{"compound": "Na4 Ni1 O3", "space_group": "No. 14", "method": "r2SCAN+U", "volume of the unit cell [Å³]": 447.4, "number of atoms in the cell": 32}
{"compound": "S4 Se2 Sn3", "space_group": "No. 12", "method": "rev-vdW-DF2", "unit cell volume (18 atoms) [Å³]": 434.9}
{"compound": "antiperovskite Sc3InB", "method": "PBEsol", "cell volume V [Å³]": 99.60, "number of atoms in the cell": 5, "volume per atom [Å³]": 19.92}
{"compound": "Ag1 Al2 Li1 Te4", "space_group": "No. 121", "method": "PBEsol", "unit cell volume (Z = 2) [Å³]": 470.1}
{"compound": "epsilon-HfH2", "space_group": "I4/mmm", "method": "r2SCAN", "volume of the conventional unit cell [Å³]": 51.37, "number of atoms in the cell": 6, "volume per atom [Å³]": 8.561}
{"compound": "Ru2 Si2 Sm1", "space_group": "No. 62", "method": "r2SCAN", "unit-cell volume (20 atoms) [Å³]": 333.8}
{"compound": "Au1 O33 Pb27 Ti2", "space_group": "No. 1", "method": "r2SCAN+rVV10", "unit cell volume [Å³]": 1138, "number of formula units Z": 1}
{"compound": "Al10 O16 Zn1", "space_group": "No. 160", "method": "r2SCAN", "unit cell volume (hexagonal axes) [Å³]": 750.1, "number of formula units Z": 3, "volume per atom [Å³]": 9.260}
{"compound": "LaNbO4", "space_group": "P21/c", "method": "PBE", "volume of the unit cell [Å³]": 172.9, "number of atoms in the cell": 12, "volume per atom [Å³]": 14.41}
{"compound": "Al1 Au1 Se2", "space_group": "No. 166", "method": "B1WC", "unit cell volume (hexagonal axes) [Å³]": 268.0, "number of atoms in the cell": 12, "volume per atom [Å³]": 22.33}
{"compound": "Cr1 N3 Ti2", "space_group": "No. 71", "method": "PBEsol", "volume of the unit cell (12 atoms) [Å³]": 107.9, "volume per atom [Å³]": 8.996}
{"compound": "Ag8Mg16Ga7AlTe32", "space_group": "I-42m", "method": "HSEsol", "volume of the conventional unit cell [Å³]": 4022, "number of formula units Z": 2}
{"compound": "jeppeite (potassium hexatitanate)", "space_group": "No. 12", "method": "r2SCANh", "conventional cell volume [Å³]": 528.4, "number of formula units Z": 2, "volume per atom [Å³]": 12.58}
{"compound": "Ir4 Ni5", "space_group": "No. 139", "method": "HSEsol", "cell volume (Z = 2) [Å³]": 213.3}
{"compound": "F1 Nb4 O5 Rb1", "space_group": "No. 123", "method": "r2SCAN", "cell volume V [Å³]": 147.6, "number of atoms in the cell": 11, "volume per atom [Å³]": 13.42}
{"compound": "La2YTl3S3TeSe2", "space_group": "P1", "method": "PBEsol", "cell volume V [Å³]": 351.9, "number of atoms in the cell": 12}
{"compound": "FeB-type LaSi", "space_group": "Pnma", "method": "PET-OMAD-S (machine-learned potential)", "unit cell volume [Å³]": 198.3, "number of atoms in the cell": 8}
{"compound": "Al3 Lu1 Mg1 Ni1", "space_group": "No. 63", "method": "r2SCAN", "volume of the conventional unit cell [Å³]": 419.3, "number of formula units Z": 4}
{"compound": "Mn1 Ni2 Pt2", "space_group": "No. 12", "method": "SevenNet-0 (machine-learned potential)", "remark": "not the ground state", "cell volume V (10 atoms) [Å³]": 132.2}
{"compound": "tetragonal silicon disulfide", "space_group": "No. 122", "method": "r2SCAN", "unit-cell volume (12 atoms) [Å³]": 267.4, "volume per atom [Å³]": 22.28}
{"compound": "HfZr2NbSi4", "space_group": "Pmmm", "method": "PBE", "unit-cell volume [Å³]": 139.7, "number of atoms in the cell": 8}
{"compound": "Co1 Cu8 Ni3", "space_group": "No. 164", "method": "EAM (force field)", "unit cell volume (12 atoms) [Å³]": 138.4}
{"compound": "dolerophanite (copper oxysulfate)", "method": "vdW-DF3-opt2", "unit cell volume (Z = 4) [Å³]": 384.0, "volume per atom [Å³]": 12.00}
{"compound": "D022 TaNi3", "space_group": "No. 139", "method": "LDA", "unit cell volume [Å³]": 92.85, "number of formula units Z": 2, "volume per atom [Å³]": 11.61}